[r2SCAN] cubic Cu6GeS8Ti (F-43m): number of electrons in occupied 3d states per Cu atom = 9.6, occupied Cu 3d band center relative to the Fermi level = -2.22 eV, number of electrons in occupied 3d states per Ti atom = 2.6, occupied Ti 3d band center relative to the Fermi level = -2.59 eV, number of electrons in occupied 4s states per Ge atom = 1.3, occupied Ge 4s band center relative to the Fermi level = -10.46 eV
[r2SCAN] tetragonal La4N5Ti (I4): number of electrons in occupied 5d states per La atom = 1.5, occupied La 5d band center relative to the Fermi level = -2.98 eV, number of electrons in occupied 4f states per La atom = 0.2, occupied La 4f band center relative to the Fermi level = -2.52 eV, number of electrons in occupied 3d states per Ti atom = 2.2, occupied Ti 3d band center relative to the Fermi level = -3.27 eV
[r2SCAN+U+rVV10] AgCo2F12 (P-1): number of electrons in occupied 4d states per Ag atom = 8.6, occupied Ag 4d band center relative to the valence band maximum = -4.28 eV, number of electrons in occupied 3d states per Co atom = 6.5, occupied Co 3d band center relative to the valence band maximum = -5.37 eV, number of electrons in occupied 2p states per F atom = 5.5, occupied F 2p band center relative to the valence band maximum = -2.11 eV
[r2SCAN+U] TlCu5V3O13 (P-1): number of electrons in occupied 3d states per V atom = 2.9, occupied V 3d band center relative to the valence band maximum = -3.51 eV, number of electrons in occupied 2p states per O atom = 4.9, occupied O 2p band center relative to the valence band maximum = -2.89 eV
[r2SCAN] cubic AgRh5S8 (F-43m): number of electrons in occupied 4d states per Ag atom = 9.7, occupied Ag 4d band center relative to the Fermi level = -4.33 eV, number of electrons in occupied 4d states per Rh atom = 7.8, occupied Rh 4d band center relative to the Fermi level = -2.92 eV, number of electrons in occupied 3p states per S atom = 4.4, occupied S 3p band center relative to the Fermi level = -4.22 eV
[r2SCAN] tetragonal AuInMgPt (P4mm): number of electrons in occupied 5d states per Pt atom = 9.3, occupied Pt 5d band center relative to the Fermi level = -3.28 eV, number of electrons in occupied 5d states per Au atom = 9.7, occupied Au 5d band center relative to the Fermi level = -5.06 eV, number of electrons in occupied 5s states per In atom = 1.2, occupied In 5s band center relative to the Fermi level = -6.51 eV
[r2SCAN] cubic CrNbRuTa (F-43m): number of electrons in occupied 4d states per Ru atom = 7.2, occupied Ru 4d band center relative to the Fermi level = -3.60 eV
[r2SCAN+rVV10] triclinic C14H15N3O3 (P-1): number of electrons in occupied 2p states per C atom = 2.7, occupied C 2p band center relative to the valence band maximum = -5.22 eV, number of electrons in occupied 1s states per H atom = 0.6, occupied H 1s band center relative to the valence band maximum = -6.27 eV, number of electrons in occupied 2p states per O atom = 4.8, occupied O 2p band center relative to the valence band maximum = -4.21 eV
[r2SCAN] orthorhombic Au4Cu8Ga (Pmm2): number of electrons in occupied 4p states per Ga atom = 2.6, occupied Ga 4p band center relative to the Fermi level = -3.86 eV
[r2SCAN+U] orthorhombic MoO4Sc (Pbcn): number of electrons in occupied 3d states per Sc atom = 1.1, occupied Sc 3d band center relative to the valence band maximum = -4.59 eV, number of electrons in occupied 4d states per Mo atom = 3.5, occupied Mo 4d band center relative to the valence band maximum = -5.06 eV, number of electrons in occupied 2p states per O atom = 4.9, occupied O 2p band center relative to the valence band maximum = -4.08 eV
[r2SCAN+U] monoclinic AsMgMn2O4 (C2/c): number of electrons in occupied 2p states per O atom = 5.2, occupied O 2p band center relative to the Fermi level = -5.14 eV
[r2SCAN] tetragonal AsAu5 (P4/mmm): number of electrons in occupied 5d states per Au atom = 9.7, occupied Au 5d band center relative to the Fermi level = -4.26 eV, number of electrons in occupied 4s states per As atom = 1.9, occupied As 4s band center relative to the Fermi level = -10.69 eV, number of electrons in occupied 4p states per As atom = 3.3, occupied As 4p band center relative to the Fermi level = -3.98 eV